Computed values

At the r²SCAN+U level, CrVMoO6 in P42nm shows a cell volume (Z = 2) of 185.8 Å³.
At the optPBE-vdW level, ZnPbF<sub>6</sub> in #148 shows a cell volume (hexagonal axes) of 340.1 Å³ and a number of formula units Z of 3.
According to r2SCAN meta-GGA, CePaAsN<sub>2</sub> in #107 has a cell volume of 181.0 Å³, a number of atoms in the cell of 10 and a volume per atom of 18.10 Å³.
At the r²SCAN+D3(BJ) level, ordered Hf<sub>0.5</sub>Zr<sub>0.5</sub>GeO<sub>4</sub> in #119 shows a cell volume of 278.9 Å³ and a number of atoms in the cell of 24.
According to r²SCAN+rVV10, TaNiCo<sub>3</sub>Cu in #160 has a cell volume (hexagonal axes, 18 atoms) of 214.1 Å³.
At the GGA-PBE level, PbGeSiO<sub>6</sub> in #3 shows a cell volume of 163.1 Å³ and a number of formula units Z of 1.
According to GGA-PBEsol, ordered Mg<sub>0.75</sub>Hg<sub>0.25</sub>O in #25 has a cell volume of 101.3 Å³ and a number of atoms in the cell of 8.
According to GGA-PBEsol, metacinnabar (mercury sulfide) has a cell volume (Z = 4) of 204.2 Å³.